First-principles data

With HSE06, we obtain for Cd1 Hg3 Mg1 Se5 [Imm2] (under 1.5 GPa pressure) (remark: doubtful) an extinction coefficient at 589 nm of 0.442. With r2SCAN, we obtain for Hf1 N2 Ti1 Zr1 [Cm] (remark: doubtful: two programs disagree under PBEsol) an extinction coefficient at 589 nm of 2.912.